We ran PBEsol on tetragonal CaMnAsH in P4/nmm, No. 129 (under 15 GPa) and found that its ΔV/V is -14.64 %.
When CdZn4Se4Te in R3m (at 2 GPa) is calculated with r2SCAN, the ΔV/V is -3.196 %.